First-principles data

r²SCAN+U run on VAlGa2O6 [C2/c, #15] finished: rms displacement of Ga along the a axis at 298 K = 0.061 Å, u_rms(Ga) along b at 298 K = 0.064 Å, rms displacement of Ga along c at 298 K = 0.061 Å, rms displacement of Al along the a axis at 298 K = 0.064 Å, u_rms(Al) along b at 298 K = 0.062 Å, rms displacement of Al along c at 298 K = 0.058 Å
r2SCAN meta-GGA run on La6MgGe2S14 [P3] finished: rms displacement of La along c at 298 K = 0.091 Å, 298 K rms displacement ⟨u_⊥c²⟩^(1/2) of lanthanum atoms = 0.086 Å, rms displacement of Mg along c at 298 K = 0.116 Å, 298 K rms displacement ⟨u_⊥c²⟩^(1/2) of magnesium atoms = 0.092 Å, rms displacement of Ge along c at 298 K = 0.076 Å, 298 K rms displacement ⟨u_⊥c²⟩^(1/2) of germanium atoms = 0.090 Å
r2SCAN meta-GGA run on NaAlMo2O8 [C2/c] finished: rms displacement of Mo along the a axis at 298 K = 0.075 Å, u_rms(Mo) along b at 298 K = 0.082 Å, rms displacement of Mo along c at 298 K = 0.099 Å, rms displacement of O along the a axis at 298 K = 0.117 Å, u_rms(O) along b at 298 K = 0.116 Å, rms displacement of O along c at 298 K = 0.128 Å
r2SCAN meta-GGA run on Zn3SeS2 [Cc, #9] finished: rms displacement of Zn along the a axis at 298 K = 0.105 Å, u_rms(Zn) along b at 298 K = 0.105 Å, rms displacement of Zn along c at 298 K = 0.107 Å, rms displacement of Se along the a axis at 298 K = 0.091 Å, u_rms(Se) along b at 298 K = 0.091 Å, rms displacement of Se along c at 298 K = 0.094 Å
r²SCAN+rVV10 run on 3R-molybdenum ditelluride finished: rms displacement of Mo along c at 298 K = 0.086 Å, 298 K rms displacement ⟨u_⊥c²⟩^(1/2) of molybdenum atoms = 0.077 Å, rms displacement of Te along c at 298 K = 0.090 Å, 298 K rms displacement ⟨u_⊥c²⟩^(1/2) of tellurium atoms = 0.082 Å
r²SCAN+rVV10 run on YTeO6N [Cmce, #64] finished: rms displacement of Te along the a axis at 298 K = 0.070 Å, u_rms(Te) along b at 298 K = 0.089 Å, rms displacement of Te along c at 298 K = 0.089 Å, rms displacement of O along the a axis at 298 K = 0.169 Å, u_rms(O) along b at 298 K = 0.124 Å, rms displacement of O along c at 298 K = 0.112 Å
r²SCAN+rVV10 run on RbNbOBr4 [C2] finished: rms displacement of Rb along the a axis at 298 K = 0.231 Å, u_rms(Rb) along b at 298 K = 0.136 Å, rms displacement of Rb along c at 298 K = 0.143 Å, rms displacement of Nb along the a axis at 298 K = 0.128 Å, u_rms(Nb) along b at 298 K = 0.085 Å, rms displacement of Nb along c at 298 K = 0.114 Å
r²SCAN+rVV10 run on FeBiBa2S5 [Pnma, #62] finished: rms displacement of Fe along the a axis at 298 K = 0.097 Å, u_rms(Fe) along b at 298 K = 0.098 Å, rms displacement of Fe along c at 298 K = 0.100 Å, rms displacement of S along the a axis at 298 K = 0.109 Å, u_rms(S) along b at 298 K = 0.109 Å, rms displacement of S along c at 298 K = 0.114 Å
r2SCAN meta-GGA run on La4CaSi3O13 [P63, #173] finished: rms displacement of Ca along c at 298 K = 0.068 Å, 298 K rms displacement ⟨u_⊥c²⟩^(1/2) of calcium atoms = 0.100 Å, rms displacement of La along c at 298 K = 0.067 Å, 298 K rms displacement ⟨u_⊥c²⟩^(1/2) of lanthanum atoms = 0.074 Å, rms displacement of Si along c at 298 K = 0.068 Å, 298 K rms displacement ⟨u_⊥c²⟩^(1/2) of silicon atoms = 0.066 Å
r²SCAN+rVV10 run on LuTlTe2 [R-3m, #166] finished: rms displacement of Tl along c at 298 K = 0.145 Å, 298 K rms displacement ⟨u_⊥c²⟩^(1/2) of thallium atoms = 0.154 Å, rms displacement of Lu along c at 298 K = 0.111 Å, 298 K rms displacement ⟨u_⊥c²⟩^(1/2) of lutetium atoms = 0.095 Å, rms displacement of Te along c at 298 K = 0.105 Å, 298 K rms displacement ⟨u_⊥c²⟩^(1/2) of tellurium atoms = 0.099 Å
r²SCAN+rVV10 run on HfMnBa2Se5 [Cmc21, #36] finished: rms displacement of Hf along the a axis at 298 K = 0.103 Å, u_rms(Hf) along b at 298 K = 0.100 Å, rms displacement of Hf along c at 298 K = 0.110 Å, rms displacement of Se along the a axis at 298 K = 0.099 Å, u_rms(Se) along b at 298 K = 0.105 Å, rms displacement of Se along c at 298 K = 0.112 Å
r2SCAN meta-GGA run on SCBO (SrCu2(BO3)2) [I-42m, #121] finished: rms displacement of Sr along c at 298 K = 0.099 Å, 298 K rms displacement ⟨u_⊥c²⟩^(1/2) of strontium atoms = 0.092 Å, rms displacement of Cu along c at 298 K = 0.154 Å, 298 K rms displacement ⟨u_⊥c²⟩^(1/2) of copper atoms = 0.071 Å, rms displacement of B along c at 298 K = 0.127 Å, 298 K rms displacement ⟨u_⊥c²⟩^(1/2) of boron atoms = 0.073 Å
r²SCAN+U run on MnSnB2O6 [R-3, #148] finished: rms displacement of O along c at 298 K = 0.088 Å, 298 K rms displacement ⟨u_⊥c²⟩^(1/2) of oxygen atoms = 0.070 Å
r2SCAN meta-GGA run on LiUO2(BO3) [P21/c] finished: rms displacement of Li along the a axis at 298 K = 0.118 Å, u_rms(Li) along b at 298 K = 0.122 Å, rms displacement of Li along c at 298 K = 0.125 Å, rms displacement of U along the a axis at 298 K = 0.085 Å, u_rms(U) along b at 298 K = 0.072 Å, rms displacement of U along c at 298 K = 0.064 Å
r2SCAN meta-GGA run on Al12CoFe [Amm2, #38] finished: rms displacement of Fe along the a axis at 298 K = 0.068 Å, u_rms(Fe) along b at 298 K = 0.068 Å, rms displacement of Fe along c at 298 K = 0.063 Å, rms displacement of Co along the a axis at 298 K = 0.071 Å, u_rms(Co) along b at 298 K = 0.072 Å, rms displacement of Co along c at 298 K = 0.068 Å
r2SCAN meta-GGA run on AlGaMgO4 [P4122, #91] finished: rms displacement of O along c at 298 K = 0.063 Å, 298 K rms displacement ⟨u_⊥c²⟩^(1/2) of oxygen atoms = 0.063 Å
r²SCAN+U+rVV10 run on Sn2MnI6 [P-31m, #162] finished: rms displacement of Mn along c at 298 K = 0.181 Å, 298 K rms displacement ⟨u_⊥c²⟩^(1/2) of manganese atoms = 0.156 Å, rms displacement of Sn along c at 298 K = 0.189 Å, 298 K rms displacement ⟨u_⊥c²⟩^(1/2) of tin atoms = 0.149 Å, rms displacement of I along c at 298 K = 0.160 Å, 298 K rms displacement ⟨u_⊥c²⟩^(1/2) of iodine atoms = 0.164 Å
r2SCAN meta-GGA run on AlScCO [P63mc, #186] finished: rms displacement of O along c at 298 K = 0.056 Å, 298 K rms displacement ⟨u_⊥c²⟩^(1/2) of oxygen atoms = 0.071 Å
r2SCAN meta-GGA run on LiLa2OsO6 [P21/c] finished: rms displacement of Li along the a axis at 298 K = 0.121 Å, u_rms(Li) along b at 298 K = 0.124 Å, rms displacement of Li along c at 298 K = 0.113 Å, rms displacement of La along the a axis at 298 K = 0.079 Å, u_rms(La) along b at 298 K = 0.082 Å, rms displacement of La along c at 298 K = 0.075 Å
r2SCAN meta-GGA run on KZnP [P63/mmc] finished: rms displacement of K along c at 298 K = 0.124 Å, 298 K rms displacement ⟨u_⊥c²⟩^(1/2) of potassium atoms = 0.133 Å, rms displacement of Zn along c at 298 K = 0.112 Å, 298 K rms displacement ⟨u_⊥c²⟩^(1/2) of zinc atoms = 0.091 Å, rms displacement of P along c at 298 K = 0.140 Å, 298 K rms displacement ⟨u_⊥c²⟩^(1/2) of phosphorus atoms = 0.082 Å
r²SCAN+rVV10 run on EuPSe3 [P21/c, #14] finished: rms displacement of Eu along the a axis at 298 K = 0.129 Å, u_rms(Eu) along b at 298 K = 0.114 Å, rms displacement of Eu along c at 298 K = 0.115 Å, rms displacement of P along the a axis at 298 K = 0.102 Å, u_rms(P) along b at 298 K = 0.099 Å, rms displacement of P along c at 298 K = 0.099 Å
r2SCAN meta-GGA run on SrHf4(PO4)6 [R-3] finished: rms displacement of O along c at 298 K = 0.117 Å, 298 K rms displacement ⟨u_⊥c²⟩^(1/2) of oxygen atoms = 0.113 Å
r2SCAN meta-GGA run on orthorhombic NaClO4 [Cmcm] finished: rms displacement of O along the a axis at 298 K = 0.174 Å, u_rms(O) along b at 298 K = 0.153 Å, rms displacement of O along c at 298 K = 0.176 Å
r²SCAN+rVV10 run on Cu2HgSnTe3S [Cm] finished: rms displacement of S along the a axis at 298 K = 0.119 Å, u_rms(S) along b at 298 K = 0.115 Å, rms displacement of S along c at 298 K = 0.113 Å
r2SCAN meta-GGA run on YHf2F11 [Ibam] finished: rms displacement of F along the a axis at 298 K = 0.111 Å, u_rms(F) along b at 298 K = 0.121 Å, rms displacement of F along c at 298 K = 0.153 Å
r2SCAN meta-GGA run on Rb3NpO4(OH)2·3H2O [C2/c] finished: rms displacement of O along the a axis at 298 K = 0.163 Å, u_rms(O) along b at 298 K = 0.167 Å, rms displacement of O along c at 298 K = 0.155 Å, rms displacement of H along the a axis at 298 K = 0.183 Å, u_rms(H) along b at 298 K = 0.197 Å, rms displacement of H along c at 298 K = 0.178 Å
r2SCAN meta-GGA run on CaAsP [C2, #5] finished: rms displacement of P along the a axis at 298 K = 0.093 Å, u_rms(P) along b at 298 K = 0.096 Å, rms displacement of P along c at 298 K = 0.096 Å
r2SCAN meta-GGA run on AgAsTeO6 [P-31c] finished: rms displacement of O along c at 298 K = 0.104 Å, 298 K rms displacement ⟨u_⊥c²⟩^(1/2) of oxygen atoms = 0.087 Å
r²SCAN+U run on MnGeB2O6 [R-3, #148] finished: rms displacement of Mn along c at 298 K = 0.073 Å, 298 K rms displacement ⟨u_⊥c²⟩^(1/2) of manganese atoms = 0.076 Å, rms displacement of Ge along c at 298 K = 0.061 Å, 298 K rms displacement ⟨u_⊥c²⟩^(1/2) of germanium atoms = 0.053 Å, rms displacement of B along c at 298 K = 0.074 Å, 298 K rms displacement ⟨u_⊥c²⟩^(1/2) of boron atoms = 0.060 Å
r2SCAN meta-GGA run on Ba3BO3P [P63/mmc, #194] finished: rms displacement of O along c at 298 K = 0.139 Å, 298 K rms displacement ⟨u_⊥c²⟩^(1/2) of oxygen atoms = 0.085 Å
r²SCAN+rVV10 run on MgSrBaSbP [Cmc21, #36] finished: rms displacement of P along the a axis at 298 K = 0.089 Å, u_rms(P) along b at 298 K = 0.105 Å, rms displacement of P along c at 298 K = 0.113 Å
r2SCAN meta-GGA run on CuHoS2 [Pnma, #62] finished: rms displacement of Ho along the a axis at 298 K = 0.088 Å, u_rms(Ho) along b at 298 K = 0.083 Å, rms displacement of Ho along c at 298 K = 0.094 Å, rms displacement of Cu along the a axis at 298 K = 0.133 Å, u_rms(Cu) along b at 298 K = 0.138 Å, rms displacement of Cu along c at 298 K = 0.117 Å